Computed values

Within r²SCAN + SOC, MnCuS2 [P-4m2] is found to have a Cu orbital magnetic moment (spin quantization axis along c) of 0.025 μ_B and an orbital moment per Cu atom (M ∥ a) of 0.025 μ_B.
Co2PS3 [P21] was studied in HSE, where its calculated minimum direct band gap equals 0.28 eV.
Within r²SCAN, PdFe2Zr5 [I4/mcm] is found to have a DOS(E_F) of 0.93 per eV per atom.
Mo9W2 [C2/m] was studied in r²SCAN, where its calculated band gap equals 0.0 eV.
Within r²SCAN, Ga5P3Se3 [Pmm2] is found to have a CBM effective mass of 0.24 m_e.
Y6RhBr10 [P-1] was studied in r²SCAN+rVV10, where its nearest-neighbour bond length d(Y–Rh) equals 2.61 Å and its nearest-neighbour bond length d(Y–Br) equals 2.79 Å.
Within r²SCAN + SOC, parkerite-type Bi2Pd3Se2 (remark: The undoped crystal's own electrons and holes change the coefficient by 10 μV/K or more up to 10²¹ per cm³ at 300 K, up to 10²¹ at 600 K and up to 10²¹ at 900 K, and the second set's often at heavier doping and lower temperature too. Those values, of which some even have their sign reversed, hang on the overlap, and on giving electrons and holes the same relaxation time. r2SCAN can close a real gap. HSE06 gives these bands no gap) is found to have a S (undoped, τ ∝ 1/DOS, 300 K) of -4 μV/K, a S (undoped, τ ∝ 1/DOS, 600 K) of -5 μV/K and a S (undoped, τ ∝ 1/DOS, 900 K) of -6 μV/K.
Cu2CoTa [Pmmn] was studied in GGA-PBEsol, where its ΔE_f equals -0.1 eV per atom.
Within r²SCAN, AgAu3Ga2 [C2/c] is found to have a ⟨V_Bader⟩(Ag) of 17.4 Å³, a ⟨V_Bader⟩(Au) of 21.1 Å³ and a ⟨V_Bader⟩(Ga) of 13.2 Å³.
Within r²SCAN with HSE06 band edges, a vanadium-on-Al substitution in Al4CO4 [Cmc21] (Wyckoff site 4a, (x, y, z) = (0, 0.4, 0.08), atomic chemical potentials minimizing the defect formation energy) is found to have a defect formation energy at mid-gap of 3.13 eV.
AgIrMg2 [P4/mmm] was studied in r²SCAN, where its ΔE_f equals -0.3 eV per atom.
Within r²SCAN+rVV10, KTbS2(0001) on GaAs(111)A, fit 3 is found to have an ideal work of separation of 0.335 J m-2, a shortest distance across the interface of 3.30 Å and a dipole potential step across the interface of -1.71 eV.
Within r²SCAN + SOC, electrons in the conduction band of Ga2GeO4 [Ama2] is found to have a maximum power factor divided by relaxation time at room temperature of 18 ×10¹⁰ W/(m K² s), a maximum power factor divided by relaxation time at 600 K of 40 ×10¹⁰ W/(m K² s) and a maximum power factor divided by relaxation time at 900 K of 52 ×10¹⁰ W/(m K² s).
Within r²SCAN+rVV10, AmCsTe2 [R-3m] is found to have a mean imaginary dielectric constant ε₂ due to interband transitions at wavelengths of 800 to 2500 nm of 1.8.
In3MgCa4 [R-3m] was studied in r²SCAN, where its ε″ (interband, 3 eV) equals 6.9 and its ε″ (interband, 5 eV) equals 2.9.
Ni5Mn [Cmmm] was studied in r²SCAN+DMFT at 600 K with a fixed double counting, paramagnetic, where its charge gap of the paramagnetic DMFT solution equals 0.0 eV, its largest equal-time local moment ⟨m_z²⟩^(1/2) from dynamical mean-field theory (DMFT) equals 3.56 μ_B and its largest screened local moment along one axis from paramagnetic DMFT equals 3.35 μ_B.
RhP3O9 [P-1] was studied in r²SCAN, where its electron DOS mass m_de equals 6.9 m_e, its N_C (300 K) equals 4.6e+20 cm⁻³, its gap to the next-higher conduction band equals 0.01 eV, its effective mass of a hole (m*_h) equals 4.9 m_e, its hole DOS effective mass equals 13 m_e and its valence band effective density of states N_v at room temperature equals 1.1e+21 cm⁻³.
TiW(100) [bcc (100)] on PbSe(100) was studied in r²SCAN+rVV10 (remark: this method failed a lab check: work of separation), where its ideal work of separation equals 2.33 J m-2.
Within r²SCAN+U shifted to the HSE06 gap, V3Zn2O8 [P63mc] is found to have a calculated absorption onset relative to the band gap of 0.01 eV, an optical absorption edge at 10 μm⁻¹ (direct transitions only) of 2.47 eV, a direct-transition absorption coefficient α(589 nm) of 0.00 per μm and a η_max of an ideal 0.5 μm thick solar cell (direct transitions only) of 14.3 %.
A neutral Se vacancy (V_{Se}) in GaZnAgSe3 [Cm] was studied in r²SCAN+rVV10, where its vacancy-induced Δμ_tot equals 0.00 μ_B.
Within HSE, CrAg3Cl2F6 [C2/m] is found to have a calculated energy gap for one spin direction of 3.43 eV.
Positive charge carriers (holes) in VNbSrO6 [P3] was studied in HSE06 + SOC, where its Seebeck coefficient S at T = 900 K and doping concentration 1e+18 cm⁻³ equals 896 μV/K, its Seebeck coefficient S at T = 900 K and doping concentration 1e+19 cm⁻³ equals 698 μV/K, its Seebeck coefficient S at T = 900 K and doping concentration 1e+20 cm⁻³ equals 500 μV/K and its Seebeck coefficient S at T = 900 K and doping concentration 1e+21 cm⁻³ equals 301 μV/K.
Zn4Ir3Ni [I4/mmm] was studied in r²SCAN, where its intensity reflection coefficient at 450 nm equals 50 %, its intensity reflection coefficient at 550 nm equals 52 %, its intensity reflection coefficient at 633 nm equals 54 % and its intensity reflection coefficient at 650 nm equals 55 %.
ZnHg2SeTe2 [Imm2] (P = 3 GPa) was studied in r²SCAN, where its unit-cell parameter a equals 4.335 Å, its length of lattice vector b equals 4.370 Å, its c equals 18.53 Å, its crystal density equals 7.576 g cm⁻³, its average nearest-neighbour interatomic distance equals 2.625 Å and its minimum first-shell coordination distance d_min of Se equals 2.481 Å.
Within r²SCAN, ZnNa2Ge2S6 [Cc] is found to have an electronic dielectric constant of 4.41, a phonon contribution to the static permittivity of 3.95, a refractive index (RI) of 2.10, a birefringence magnitude of 0.120, a below-gap reflectance of 0.126 and an optical polarizability of 32.6 Å³ per formula unit.
Au5Pd6Ge [Immm] was studied in r²SCAN, where its bare plasma frequency ω_pl equals 4.91 eV, its RMS Fermi velocity equals 7.62 ×10⁵ m/s, its product of electrical resistivity ρ and carrier mean free path λ equals 16.3 ×10⁻¹⁶ Ω m², its smallest principal plasma frequency equals 4.68 eV, its max. plasma freq. equals 5.21 eV and its ρλ product along the best axis equals 14.1 ×10⁻¹⁶ Ω m².
Within HISS, TiHfCN [C2/m] is found to have an electronic DOS in a window of about ±0.4 eV centered on the Fermi energy of 0.228 states/eV per atom.
NiMo [Cmcm] was studied in r²SCAN, where its bare plasma frequency ω_pl equals 5.73 eV, its RMS Fermi velocity equals 4.53 ×10⁵ m/s, its product of electrical resistivity ρ and carrier mean free path λ equals 7.62 ×10⁻¹⁶ Ω m², its smallest principal plasma frequency equals 3.89 eV, its max. plasma freq. equals 6.80 eV and its ρλ product along the best axis equals 5.56 ×10⁻¹⁶ Ω m².
Within r²SCAN, double perovskite LuBa2SbO6 (remark: without LO-TO splitting) is found to have an ω_max(Γ) of 757 cm⁻¹.
In the lab, RuS2 (Pa-3) shows a band gap of 1.4 eV. laurite (RuS2) was studied in HSEsol, where its calculated band gap equals 1.8 eV.
Within WC, AuBa2P [Fm-3m] is found to have a hole conductivity effective mass (directional harmonic mean) of 0.244 m_e.
Within r²SCAN, Mo2DyCsO8 [P2/c] is found to have a C44 of 17.8 GPa, a C55 of 9.1 GPa, a C66 of 12.5 GPa, a C15 of 5.4 GPa, a C25 of 2.1 GPa and a C35 of -3.1 GPa.